DFT results

[r²SCAN+rVV10] Sc(NH₃)Br₃ (space group P-1), (011) slab, outermost layer 2 H, subsurface Br, from the bulk band edges: CBM depth below vacuum = 3.41 eV
[HSE06] ZnAlON (space group Pca21), (010) surface, ending in ZnO over AlN, from the bulk band edges: CBM depth below vacuum = 2.73 eV
[HSE12s] calcium fluorotitanate (CaTiF₆), film, in (001) orientation,, ≈8 Å thick, F → H substitution at the outermost F sites: CBM depth below vacuum = 3.20 eV
[HSE06] Tl₅F₃Br₂ (space group C2/m), (010) slab, thickness t = 4.3 Å: CBM depth below vacuum = 1.50 eV
[HSE06] osmium(IV) bromide (OsBr₄) (space group Pbca), (011) slab, outermost layer Br (out of OsBr₃), subsurface Br (out of OsBr₃), OsBr₂ (out of OsBr₃), Br, OsBr₂ (out of OsBr₃) and Br, from the bulk band edges: CBM depth below vacuum = 5.57 eV
[HSE06] Ge(TeO3)2 (space group P21/c), (001) surface, ending in O over Te, from the bulk band edges: CBM depth below vacuum = 2.79 eV
[HSE06] CaMg₅As₄ (space group P-3m1), (10-10) slab, outermost layer half a layer of Mg₂As₂, subsurface half a layer of Mg₂As₂ and CaMg, from the bulk band edges: CBM depth below vacuum = 3.59 eV
[r2SCAN] ScGeTaO6 (space group P42nm), (100) surface, 7.0 Å film: CBM depth below vacuum = 4.63 eV
[r2SCAN] BaHAt (space group P4/nmm), (100) slab, thickness t = 14.2 Å: CBM depth below vacuum = 1.44 eV
[r²SCAN+rVV10] C₂₆H₂₈CdN₄O₈ (space group P-1), (010) slab, outermost layer H, subsurface half a layer of H, CH, C₂ON, CH (out of CH₂), H (out of CH₂), C, C, C, C, H, half a layer of H, CN and H, from the bulk band edges: CBM depth below vacuum = 1.68 eV
[r²SCAN+U+rVV10] Sr₂FeO₃Br (space group P4/nmm), (001) slab, outermost layer Br, subsurface Sr, from the bulk band edges: CBM depth below vacuum = 3.76 eV
[HSE06] BiSbS₃ (space group Pnma), (201) slab, outermost layer S, subsurface Bi, from the bulk band edges: CBM depth below vacuum = 4.19 eV
[r2SCAN] ThCr2Si2-type BaRu₂As₂ (space group I4/mmm), (101) slab, thickness t = 3.9 Å: CBM depth below vacuum = 4.13 eV
[r²SCAN+D3(BJ)] InGaSe₂, freestanding sheet, bilayer, 180° twist, Se above a hollow site (remark: doubtful): CBM depth below vacuum = 4.10 eV
[HSE06] hexagonal perovskite Ba₅Ta₄O₁₅, (10-10) slab, outermost layer half a layer of O, subsurface Ba₂TaO₂, from the bulk band edges: CBM depth below vacuum = 1.77 eV
[r²SCAN+rVV10] K2AgBi (space group Cmcm), (100) surface, ending in K over AgBi, from the bulk band edges: CBM depth below vacuum = 1.07 eV
[r2SCAN] gamma-calcium orthosilicate (space group Pnma), (010) slab, outermost layer half a layer of Ca, subsurface O, from the bulk band edges: CBM depth below vacuum = 0.78 eV
[r2SCAN] InBiS, freestanding sheet: CBM depth below vacuum = 3.39 eV
[r2SCAN] barium tellurate (BaTeO₄) (space group P2₁/c), (100) slab, outermost layer O, subsurface Ba, from the bulk band edges: CBM depth below vacuum = 2.19 eV
[r²SCAN+rVV10] MnAl₂Te₄ (space group I-42m), (101) slab, outermost layer Te, subsurface Al, from the bulk band edges: CBM depth below vacuum = 4.37 eV
[r²SCAN+rVV10] Mg₂HgSe₃ (space group Cc), (010) slab, outermost layer MgHgSe₂, subsurface Mg₂Se₂, from the bulk band edges: CBM depth below vacuum = 4.63 eV
[HSE06] CuCdF4 (space group I4/mcm), (101) surface, ending in F over Cd, from the bulk band edges: CBM depth below vacuum = 3.38 eV
[r2SCAN] CaIr2P2 (space group P3221), (10-11) surface, ending in half a plane of Ir over P, from the bulk band edges: CBM depth below vacuum = 4.16 eV
[r2SCAN] La2Zr2O5Se2 (space group I4/mmm), (001) surface, ending in Se over La, from the bulk band edges: CBM depth below vacuum = 3.85 eV
[HSE06] VIrGe (space group F-43m), (311) slab, outermost layer Ir, subsurface Ge, from the bulk band edges: CBM depth below vacuum = 3.83 eV
[HSE06] NdSeF (space group P4/nmm), (101) slab, outermost layer Nd, subsurface F, from the bulk band edges (remark: 4f levels left out): CBM depth below vacuum = 3.45 eV
[r²SCAN+D3(BJ)] WMo2S6 (space group Cm), sheet, 1 layer: CBM depth below vacuum = 4.36 eV
[LDA] Mg2Cd3Se2Te3 (space group Imm2), (100) surface, 4.5 Å film: CBM depth below vacuum = 3.66 eV
[HSE06] zinc diazide (Zn(N₃)₂) (space group C2), (20-1) slab, outermost layer half a layer of N, subsurface N, from the bulk band edges: CBM depth below vacuum = 2.27 eV
[HSE06] C12H16AgBF4N4O2 (space group P-4), (110) surface, ending in F over HF, AgB, F (out of HF) and N, from the bulk band edges: CBM depth below vacuum = 2.03 eV
[r2SCAN] orthorhombic BaZn₂As₂, (100) slab, outermost layer half a layer of Ba, subsurface As, Zn, Zn, As, As, Zn, Zn, As, 2 Ba and As, from the bulk band edges: CBM depth below vacuum = 2.05 eV
[r2SCAN] NaTbP2S6 (space group P-1), (-112) surface, ending in half a plane of S over half a plane of S and S, from the bulk band edges (remark: 4f levels left out): CBM depth below vacuum = 3.48 eV